DFT results

r2SCAN+U run on LiGe2VO6 (#15) finished: unit cell volume = 430.8 Å³, number of atoms in the cell = 40, volume per atom = 10.77 Å³
WC run on Cd4Se3Te (#25) finished: conventional cell volume = 238.3 Å³, number of formula units Z = 1, volume per atom = 29.79 Å³
r2SCAN meta-GGA run on MgLa6Pb (#1) finished: volume of the unit cell (Z = 1) = 272.2 Å³
DFT (PBEsol) run on SrAlGe (#187) finished: unit cell volume = 74.05 Å³, number of formula units Z = 1, volume per atom = 24.68 Å³
DFT (PBEsol) run on Y15CrAu16 (Fm-3m) finished: unit cell volume = 2820 Å³, number of formula units Z = 4, volume per atom = 22.03 Å³
r2SCAN meta-GGA run on HfTa2Si2 (P4/mbm) finished: volume of the unit cell (10 atoms) = 162.2 Å³, volume per atom = 16.22 Å³
r2SCAN meta-GGA run on NaCuH2 (#122) finished: unit cell volume = 169.6 Å³, number of formula units Z = 4
DFT-LDA run on Sr2MoNbO6 (#123) finished: volume of the conventional unit cell (Z = 1) = 123.6 Å³
PET-OMat-S (machine-learned potential) run on Ti3Ta3Si4 (#38) finished: volume of the unit cell = 310.4 Å³, number of atoms in the cell = 20
r2SCAN+D3(BJ)-ATM+SOC run on CsKRb2Mg4P4 (#107) finished: unit-cell volume (24 atoms) = 634.7 Å³
r2SCAN meta-GGA run on Rb2PdClF2Br (#38) finished: unit cell volume (14 atoms) = 356.3 Å³
PET-OMAD-S (machine-learned potential) run on Ba2ZrTiTe6 (#164) finished: cell volume V = 314.2 Å³, number of formula units Z = 1
r2SCAN meta-GGA run on IrMn2Al3 (#123) (remark: doubtful: it relaxed to a cell whose proportions differ from the given one's by over 8%) finished: volume of the unit cell = 81.37 Å³, number of atoms in the cell = 6, volume per atom = 13.56 Å³
HSE06 hybrid DFT run on CaZn2WO6 (#146) finished: conventional cell volume (hexagonal axes, 30 atoms) = 360.3 Å³, volume per atom = 12.01 Å³
r2SCAN+rVV10 run on ThNI (P4/nmm) finished: cell volume (Z = 2) = 157.4 Å³
SevenNet-0 (machine-learned potential) run on Zn2Hg4TeSe5 (#8) finished: unit cell volume = 703.7 Å³, number of atoms in the cell = 24
SevenNet-0 (machine-learned potential) run on AlIn3O4F4 (#156) finished: unit-cell volume = 178.8 Å³, number of atoms in the cell = 12
DFT (PBEsol) run on ZrNb4 (#12) finished: unit cell volume (10 atoms) = 182.9 Å³
DFT (PBEsol) run on YGeTaO6 (#163) finished: unit-cell volume = 217.5 Å³, number of formula units Z = 2
r2SCAN+rVV10 run on Cs3SbTe3 (#160) finished: unit cell volume (hexagonal axes, 21 atoms) = 965.8 Å³, volume per atom = 45.99 Å³
r2SCAN+rVV10 run on Sc3SeI4Br3 (P3m1) finished: cell volume V = 361.8 Å³, number of atoms in the cell = 11
HISS+SOC run on Li2YBiTe4 (#10) finished: conventional cell volume (Z = 1) = 233.2 Å³
MACE-MPA-0 (machine-learned potential) run on HgCrF6 (#148) finished: unit cell volume (hexagonal axes, Z = 3) = 368.1 Å³
DFT (PBEsol) run on NbMo4WCN5 (#6) finished: unit-cell volume = 121.0 Å³, number of formula units Z = 1
DFT (PBEsol) run on Y2OsAgC (P4/mmm) finished: volume of the unit cell (Z = 1) = 93.92 Å³
GFN1-xTB (tight binding) run on Ga3Al2P5 (#44) finished: unit cell volume = 440.5 Å³, number of formula units Z = 2
DFT (PBEsol) run on Ba2HgTe (Fm-3m) finished: unit cell volume (16 atoms) = 556.0 Å³
r2SCAN meta-GGA run on Cu2HgSiSTe3 (Cm) finished: volume of the unit cell (Z = 2) = 411.2 Å³
HSE06 hybrid DFT run on Cd3Zn3SSe5 (#156) finished: unit cell volume = 305.3 Å³, number of atoms in the cell = 12
r2SCAN meta-GGA run on Ga2ZrO5 (#62) finished: cell volume V = 346.2 Å³, number of atoms in the cell = 32
DFT (PBE) run on InAlPAs (P3m1) finished: cell volume = 99.43 Å³, number of formula units Z = 1
r2SCAN+rVV10 run on HgCdZn (#40) finished: unit-cell volume (12 atoms) = 238.1 Å³, volume per atom = 19.84 Å³